{"compound": "AlBP2", "space_group": "P3m1, #156", "method": "PBEsol on HSE06 bands+SOC", "in-plane (ab) hole mobility at 300 K [cm² V⁻¹ s⁻¹]": 361.9, "hole mobility along the c axis at 300 K [cm² V⁻¹ s⁻¹]": 179.6, "μh along the stress axis at 300 K [cm² V⁻¹ s⁻¹]": 361.9, "average hole mobility perpendicular to the stress at 300 K [cm² V⁻¹ s⁻¹]": 270.7}